First-principles data

crystal	space group	system	functional	result
Ba2Pd4In3Bi	P-4m2, #115	-	r²SCAN	energy above hull (E_hull) 92 meV atom⁻¹; E_coh 3.67 eV per atom; electronic DOS g(E_F) 0.42 per eV per atom; unenhanced Sommerfeld coefficient γ 9.8 mJ/(mol K²); D_calc 8.27 g/cm3; DFT+SOC formation energy -0.670 eV per atom
YCu2Si2	I4/mmm, #139	-	r²SCAN	frequency of the lowest Γ-point optical mode (negative values denote imaginary frequencies) 123.0 1/cm; orientation-averaged linear thermal expansion coefficient α_L(300 K) 11.25 ppm/°C; thermodynamic Grüneisen parameter γ_th at room temperature 1.749; heat capacity C_p at room temperature 114.90 J/(mol K); entropy at 298.15 K 140.55 J/(mol K)
Na2MnOsO6	I4/m	-	r2SCAN+U	energy above hull (E_hull) 52 meV atom⁻¹; electronic DOS g(E_F) 0.25 per eV per atom; unenhanced Sommerfeld coefficient γ 5.9 mJ/(mol K²); D_calc 5.89 g/cm3; DFT+SOC formation energy -1.655 eV per atom
Mg3In	P63/mmc, #194	-	r²SCAN	S_vib at 50 K 15.2 J/(mol K); S_vib at 100 K 49.2 J/(mol K); S_vib at 200 K 104.0 J/(mol K); S_vib at 298 K 140.8 J/(mol K); S_vib at 600 K 208.4 J/(mol K); S_vib at 1000 K 258.8 J/(mol K)
Ca8Ir2Ag	Cm, #8	-	r²SCAN	energy above hull (E_hull) 47 meV atom⁻¹; E_coh 3.33 eV per atom; electronic DOS g(E_F) 0.49 per eV per atom; unenhanced Sommerfeld coefficient γ 12.8 mJ/(mol K²); D_calc 4.11 g/cm3; DFT+SOC formation energy -0.238 eV per atom
V4CuGa3	P-4m2, #115	double counting: fixed, bands: pbesol, kelvin: 600	PBEsol+DMFT at 600 K with a fixed double counting	percentage of magnetic-ion-derived states at the poorer edge of the DMFT gap E_g, reported as 0 if E_g is zero or set by a wide band 0.00 %; electronic heat capacity coefficient by DMFT 29.6 mJ/(mol K²)
MoRu7	P-6m2	-	r²SCAN	Cp at room temperature 191.2 J/(mol K); gravimetric heat capacity (T = 300 K) 0.238 J/g·K; electronic heat capacity 4.0 J/(mol K)
Ba2AuUS5	Cmc21	-	r2SCAN+rVV10	energy above hull (E_hull) 26 meV atom⁻¹; E_coh 5.03 eV per atom; electronic DOS g(E_F) 0.35 per eV per atom; unenhanced Sommerfeld coefficient γ 7.47 mJ/(mol K²); D_calc 6.23 g/cm3; DFT+SOC formation energy -1.744 eV per atom